ThPd2Ge2 in I4/mmm | r2SCAN | net spin moment 0.0 μB/atom